First-principles data

MnSnTeO6 (P-31c) by r2SCAN+U => E above hull 49 meV/atom, volumetric mass density 5.98 g/cm^3, formation enthalpy with spin-orbit coupling -1.634 eV per atom
Y3BiSe6 (P2_1/m) by r2SCAN+rVV10 => E above hull 29 meV/atom, cohesion energy 4.90 eV per atom, volumetric mass density 5.86 g/cm^3, formation enthalpy with spin-orbit coupling -1.696 eV per atom
Sr2YCu2NiO7 (Ima2) by r2SCAN+U => E above hull 60 meV/atom, volumetric mass density 5.61 g/cm^3
Rb3Ac3PaSe8 (R-3m) by r2SCAN+rVV10 => E above hull 37 meV/atom, cohesion energy 4.82 eV per atom, volumetric mass density 5.34 g/cm^3, formation enthalpy with spin-orbit coupling -1.982 eV per atom
EuRe2O8 (P-3m1) by r2SCAN+rVV10 => E above hull 2 meV/atom, cohesion energy 5.90 eV per atom, volumetric mass density 6.19 g/cm^3, formation enthalpy with spin-orbit coupling -2.148 eV per atom
K2MoBr6 (I4/m) by r2SCAN+U+rVV10 => E above hull 0.0 meV/atom, volumetric mass density 3.96 g/cm^3
K3PuBr6 (R-3) by r2SCAN+U => E above hull 23 meV/atom, volumetric mass density 3.44 g/cm^3
Ba3SrOs2O9 (P-3m1) by r²SCAN => E above hull 0.0 meV/atom, cohesion energy 5.65 eV per atom, volumetric mass density 7.68 g/cm^3, formation enthalpy with spin-orbit coupling -2.338 eV per atom
Ag2CdCl4 (I-42m) by r2SCAN+rVV10 => E above hull 101 meV/atom, cohesion energy 2.74 eV per atom, volumetric mass density 4.27 g/cm^3
EuSc2O4 (Fd-3m) by r²SCAN => E above hull 45 meV/atom, cohesion energy 6.69 eV per atom, volumetric mass density 5.20 g/cm^3
Na4CeO4 (C2/m) by r²SCAN => E above hull 10 meV/atom, cohesion energy 4.41 eV per atom, volumetric mass density 3.55 g/cm^3
Cs2NpO4(O2) (Immm) by r²SCAN => E above hull 72 meV/atom, cohesion energy 4.57 eV per atom, volumetric mass density 5.12 g/cm^3, formation enthalpy with spin-orbit coupling -2.058 eV per atom
SnTa(PO4)3 (R3c) by r²SCAN => E above hull 0.0 meV/atom, cohesion energy 5.74 eV per atom, volumetric mass density 3.98 g/cm^3, formation enthalpy with spin-orbit coupling -2.480 eV per atom
LiPbNpBr6 (P-31c) by r2SCAN+rVV10 => E above hull 56 meV/atom, cohesion energy 3.61 eV per atom, volumetric mass density 5.36 g/cm^3, formation enthalpy with spin-orbit coupling -1.489 eV per atom
Na4Tl3InO8 (R-3m) by r²SCAN => E above hull 4 meV/atom, cohesion energy 3.60 eV per atom, volumetric mass density 7.47 g/cm^3, formation enthalpy with spin-orbit coupling -1.357 eV per atom
Ba3Ga2Ge4O14 (P321) by r²SCAN => E above hull 14 meV/atom, cohesion energy 5.24 eV per atom, volumetric mass density 5.50 g/cm^3